DFT results

Compound; Symmetry; Method; Remark; Highest-frequency Γ mode without LO–TO splitting [cm^-1]
tetragonal CaPd3B; P4mm; PBEsol; without LO-TO splitting; 532